DFT results

Ti2Se3S (Pm) by r²SCAN+rVV10 → average QTAIM atomic volume of Ti 9.3 Å3, average QTAIM atomic volume of Se 28.1 Å3, average QTAIM atomic volume of S 25.7 Å3
Mg-Hf compound Mg3Hf2 (R-3m) by r2SCAN meta-GGA → average QTAIM atomic volume of Mg 18.9 Å3, average QTAIM atomic volume of Hf 28.4 Å3